Cs2CaF4 (I4/mmm); r2SCAN; cell volume 299.7 Å³; number of formula units Z 2
Fe₂MnPd₂Ni₃ (No. 25); PET-OMat-S (machine-learned potential) (remark: not the ground state); unit cell volume (Z = 1) 102.0 Å³